CdSiP2 (I-42d): calculated and measured properties

Entropy at 300 K: calculated: DFT-r2SCAN 105.2 J/(K mol CdSiP2); DFT-PBEsol 107.7 J/(K mol CdSiP2); PET-OMAD-S (machine-learned potential) 109.2 J/(K mol CdSiP2) | expt.: 122.2 J/(mol K) (standard entropy)
Band gap: calculated: DFT-PBE 1.42 eV; GW (G₀W₀@HSE06) 2.05 eV; DD-PBE0+SOC 1.89 eV; DFT-PBEsol 1.24 eV; DFT-HSE06 2.01 eV; an optimally tuned hybrid with spin-orbit coupling, on the r2SCAN structure 2.08 eV; HLE17, on the r2SCAN structure 2.25 eV; r2SCAN with spin-orbit coupling, on the r2SCAN structure 1.60 eV; mBJ 2.09 eV; SCAN 1.61 eV; MS1 1.81 eV; G₀W₀@PBE, on the r2SCAN structure 1.99 eV; evGW@r2SCAN 2.00 eV; vdW-DF-C09 1.32 eV | expt.: 2.2 eV (chalcopyrite, 298 K)
Formation energy: calculated: HSEsol -0.267 eV/atom; MS2 -0.205 eV/atom; DFT-PBEsol -0.212 eV/atom; r2SCANh -0.303 eV/atom; DFT (LDA) -0.215 eV/atom; r2SCAN0 -0.321 eV/atom; r2SCAN+rVV10 -0.279 eV/atom; DFT-PBE -0.228 eV/atom; OFR2 -0.242 eV/atom; WC -0.214 eV/atom; DFT-r2SCAN -0.29 eV/atom; PBE0 -0.28 eV/atom; MS-B86bl -0.204 eV/atom; MS1 -0.218 eV/atom | expt.: -108.8 kJ/mol, or -0.2819 eV/atom (formation enthalpy)
Bulk modulus: calculated: DFT-PBEsol 82.9 GPa; DFT (LDA) 88.1 GPa; vdW-DF2 61.9 GPa; r2SCAN+D4 85.4 GPa; DFT-PBE 74.7 GPa; RPA, on the r2SCAN structure 86.1 GPa; DFT-r2SCAN 83.04 GPa; PBEsol, Reuss's bound at 300 K, on the crystal relaxed again in that 80.6 GPa; OFR2 82.3 GPa; DFT-HSE06 83.4 GPa; r2SCAN+rVV10 86 GPa; PBE0 84.4 GPa; PET-OMAD-S (machine-learned potential) 81.35 GPa; BEEF-vdW 73.8 GPa | expt.: 97 GPa (chalcopyrite)
Lattice constant a: calculated: BEEF-vdW 5.756 Å; B3LYP 5.759 Å; optB86b-vdW 5.689 Å; r2SCAN0 5.675 Å; DFT-PBE 5.72 Å; DFT-r2SCAN 5.694 Å; r2SCAN-L 5.709 Å; SCAN 5.665 Å; vdW-DF3-opt2 5.681 Å; PBE0 5.689 Å; DFT-HSE06 5.693 Å; rVV10 5.742 Å; DFT-PBEsol 5.644 Å; DFT (LDA) 5.587 Å | expt.: 5.678 Å (tetragonal)
Melting point: calculated: DFT-r2SCAN 1378 K | expt.: 1120 °C, or 1393 K (or peritectic or liquidus temperature); 1390 K